Task: estimate the PBE result for Ru₂TaTi (P4/mmm).
Answer: unit cell volume (4 atoms) 60.95 Å³ and volume per atom 15.24 Å³

Q: What does r2SCAN+D3(BJ)-ATM give for anatase-type SnO₂?
A: The unit cell volume (12 atoms) is 162.3 Å³ and the volume per atom is 13.53 Å³.